r2SCAN run on Ru7LiN [Cmc2_1] finished: magnetic moment per formula unit = 0.00 μB
r2SCAN run on YTiB4 [P6/mmm] finished: magnetic moment per formula unit = 0.00 μB
r2SCAN run on BeMg2La2Si3 [Amm2] finished: magnetic moment per formula unit = 0.00 μB
HSE06 run on thallium tetrafluoroaluminate [I4/mcm] finished: magnetic moment per formula unit = 0.00 μB
r2SCAN run on La3Ge6N11 [P4bm] finished: magnetic moment per formula unit = 0.00 μB
r2SCAN run on RuSrS3 [Imma] (remark: another spin order may be lower) finished: magnetic moment per formula unit = 1.98 μB
r2SCAN run on V2GaInAs4 [Amm2] (remark: another spin order may be lower) finished: magnetic moment per formula unit = 4.0 μB
rMS-RPBEl run on Ti3NbMoGe3 [P4mm] (remark: another spin order may be lower) finished: magnetic moment per formula unit = 1.68 μB
r2SCAN+rVV10 run on K4TeO5 [I4] finished: magnetic moment per formula unit = 0.00 μB
PBEsol run on Mn4MgS4Te [I-4m2] (remark: another spin order may be lower) finished: magnetic moment per formula unit = 19.10 μB
PBEsol run on NiBa2N2 [Fmmm] (remark: doubtful: it relaxed to a cell whose proportions differ from the given one's by over 8%) finished: magnetic moment per formula unit = 0.00 μB
r2SCAN run on GaYLa2O6 [Cmc2_1] finished: magnetic moment per formula unit = 0.00 μB